According to HSE06 with spin–orbit coupling, n-type carriers in Ag2CuPTe4 (I-4, no. 82) has a peak thermoelectric power factor per relaxation time at 300 K of 5.4 ×10¹⁰ W/(m K² s), a peak thermoelectric power factor per relaxation time at 600 K of 15 ×10¹⁰ W/(m K² s) and a peak thermoelectric power factor per relaxation time at 900 K of 26 ×10¹⁰ W/(m K² s).

According to r2SCAN with spin–orbit coupling, holes in Ba3CaSn2O6 (P-3m1, no. 164) has a peak thermoelectric power factor per relaxation time at 300 K of 3.9 ×10¹⁰ W/(m K² s), a peak thermoelectric power factor per relaxation time at 600 K of 9.6 ×10¹⁰ W/(m K² s) and a peak thermoelectric power factor per relaxation time at 900 K of 15 ×10¹⁰ W/(m K² s).

According to HSE06, n-type carriers in pyrochlore terbium titanate has a peak thermoelectric power factor per relaxation time at 300 K of 10 ×10¹⁰ W/(m K² s), a peak thermoelectric power factor per relaxation time at 600 K of 28 ×10¹⁰ W/(m K² s) and a peak thermoelectric power factor per relaxation time at 900 K of 38 ×10¹⁰ W/(m K² s).

At the HSE06 with spin–orbit coupling level, holes in reedmergnerite (NaSi3BO8) (remark: The holes are so heavy that they may hop rather than move in bands, which the calculation assumes) shows a peak thermoelectric power factor per relaxation time at 300 K of 3.0 ×10¹⁰ W/(m K² s), a peak thermoelectric power factor per relaxation time at 600 K of 3.6 ×10¹⁰ W/(m K² s) and a peak thermoelectric power factor per relaxation time at 900 K of 4.7 ×10¹⁰ W/(m K² s).

According to r2SCAN with spin–orbit coupling, holes in Be2GeSiP4 (I-4, no. 82) has a peak thermoelectric power factor per relaxation time at 300 K of 16 ×10¹⁰ W/(m K² s), a peak thermoelectric power factor per relaxation time at 600 K of 47 ×10¹⁰ W/(m K² s) and a peak thermoelectric power factor per relaxation time at 900 K of 82 ×10¹⁰ W/(m K² s).

According to r2SCAN with spin–orbit coupling, n-type carriers in osmium disilicide (C2/m, no. 12) (remark: The undoped crystal's own electrons and holes change the coefficient by 10 μV/K or more up to 10²⁰ per cm³ at 300 K, up to 10²⁰ at 600 K and up to 10²¹ at 900 K, and the second set's often at heavier doping and lower temperature too. Those values, of which some even have their sign reversed, hang on the overlap, and on giving electrons and holes the same relaxation time. HSE06 gives these bands a gap of 0.24 eV) has a peak thermoelectric power factor per relaxation time at 300 K of 5.0 ×10¹⁰ W/(m K² s), a peak thermoelectric power factor per relaxation time at 600 K of 15 ×10¹⁰ W/(m K² s) and a peak thermoelectric power factor per relaxation time at 900 K of 19 ×10¹⁰ W/(m K² s).

At the r2SCAN with spin–orbit coupling level, holes in La2ZnO4 (C2/m, no. 12) shows a peak thermoelectric power factor per relaxation time at 300 K of 13 ×10¹⁰ W/(m K² s).

At the HSE06 with spin–orbit coupling level, holes in MgRuSn4 (I4/mcm) shows a peak thermoelectric power factor per relaxation time at 300 K of 2.1 ×10¹⁰ W/(m K² s), a peak thermoelectric power factor per relaxation time at 600 K of 1.9 ×10¹⁰ W/(m K² s) and a peak thermoelectric power factor per relaxation time at 900 K of 2.4 ×10¹⁰ W/(m K² s).

At the r2SCAN with spin–orbit coupling level, n-type carriers in InNbB2O6 (Pmn21, no. 31) shows a maximum power factor divided by relaxation time at 300 K with a Seebeck coefficient magnitude of at least 100 μV/K of 4.7 ×10¹⁰ W/(m K² s).

At the HSE06 with spin–orbit coupling level, holes in Bi6O8S (R-3, no. 148) shows a peak thermoelectric power factor per relaxation time at 300 K of 18 ×10¹⁰ W/(m K² s), a peak thermoelectric power factor per relaxation time at 600 K of 27 ×10¹⁰ W/(m K² s) and a peak thermoelectric power factor per relaxation time at 900 K of 29 ×10¹⁰ W/(m K² s).

According to HSE06 with spin–orbit coupling, n-type carriers in bismuth disulfide (C2/m, no. 12) has a peak thermoelectric power factor per relaxation time at 300 K of 7.8 ×10¹⁰ W/(m K² s), a peak thermoelectric power factor per relaxation time at 600 K of 21 ×10¹⁰ W/(m K² s) and a peak thermoelectric power factor per relaxation time at 900 K of 31 ×10¹⁰ W/(m K² s).

At the r2SCAN with spin–orbit coupling level, n-type carriers in rhombohedral barium bismuthate (remark: The undoped crystal's own electrons and holes change the coefficient by 10 μV/K or more up to 10¹⁸ per cm³ at 300 K, up to 10¹⁹ at 600 K and up to 10²⁰ at 900 K, and the second set's often at heavier doping and lower temperature too. Those values hang on the gap, and on giving electrons and holes the same relaxation time. r2SCAN usually makes a gap too narrow. HSE06 gives these bands a gap of 0.67 eV) shows a peak thermoelectric power factor per relaxation time at 300 K of 7.1 ×10¹⁰ W/(m K² s), a peak thermoelectric power factor per relaxation time at 600 K of 21 ×10¹⁰ W/(m K² s) and a peak thermoelectric power factor per relaxation time at 900 K of 40 ×10¹⁰ W/(m K² s).

According to r2SCAN with spin–orbit coupling, electrons in Ca2PtO4 (Pbam) has a peak thermoelectric power factor per relaxation time at 300 K of 20 ×10¹⁰ W/(m K² s), a peak thermoelectric power factor per relaxation time at 600 K of 38 ×10¹⁰ W/(m K² s) and a peak thermoelectric power factor per relaxation time at 900 K of 48 ×10¹⁰ W/(m K² s).

At the HSE06 with spin–orbit coupling level, n-type carriers in cubic sodium thioantimonate shows a peak thermoelectric power factor per relaxation time at 300 K of 7.5 ×10¹⁰ W/(m K² s), a peak thermoelectric power factor per relaxation time at 600 K of 16 ×10¹⁰ W/(m K² s) and a peak thermoelectric power factor per relaxation time at 900 K of 21 ×10¹⁰ W/(m K² s).

According to r2SCAN with spin–orbit coupling, holes in D022 TaAl3 (I4/mmm) (remark: The undoped crystal's own electrons and holes change the coefficient by 10 μV/K or more up to 10²¹ per cm³ at 300 K, up to 10²¹ at 600 K and up to 10²¹ at 900 K, and the second set's often at heavier doping and lower temperature too. Those values, of which some even have their sign reversed, hang on the overlap, and on giving electrons and holes the same relaxation time. HSE06 gives these bands no gap) has a peak thermoelectric power factor per relaxation time at 300 K of 8.0 ×10¹⁰ W/(m K² s), a peak thermoelectric power factor per relaxation time at 600 K of 12 ×10¹⁰ W/(m K² s) and a peak thermoelectric power factor per relaxation time at 900 K of 13 ×10¹⁰ W/(m K² s).

At the r2SCAN with spin–orbit coupling level, holes in baddeleyite-type niobium oxynitride (P21/c, no. 14) shows a peak thermoelectric power factor per relaxation time at 300 K of 13 ×10¹⁰ W/(m K² s), a peak thermoelectric power factor per relaxation time at 600 K of 41 ×10¹⁰ W/(m K² s) and a peak thermoelectric power factor per relaxation time at 900 K of 58 ×10¹⁰ W/(m K² s).